DFT results

compound; symmetry; case; theory; remark; result
Ca2AlGaN2; I-4m2; -; GGA-PBEsol; -; energy relative to the P4mm order 5.052 meV/atom
crystalline HfAlC2 on amorphous ZrO2 with 2 O/nm² between them; -; -; r2SCAN with HSE06 band edges; "a learned potential made the glass; doubtful"; hole barrier 4.367 eV
Ag2SnF6; P42/mnm; -; r²SCAN; -; "energy above hull 9 meV/atom; cohesive energy 3.64 eV/atom; density 5.05 g/cm³; formation energy with spin-orbit coupling -2.053 eV/atom"
YMnC2; Cmcm; double counting: fixed, bands: r2scan, kelvin: 600; r2SCAN+DMFT at 600 K with a fixed double counting; -; magnetic ions' share of the states at the poorer edge of the gap by DMFT, taken as 0 if there is no gap or a wide band sets it 0.00 %